Calculations on monoclinic SnAlInF6 in #8 with r2SCAN+rVV10 yield a C11 of 72.6 GPa, a C12 of 47.1 GPa, a C13 of 10.8 GPa, a C22 of 40.9 GPa, a C23 of 17.0 GPa and a C33 of 24.4 GPa. With r²SCAN, we obtain for tetragonal AlRh4Mg3 in #123 a C11 of 245 GPa, a C12 of 100 GPa, a C13 of 99.1 GPa, a C33 of 218 GPa, a C44 of 87.5 GPa and a C66 of 83.4 GPa.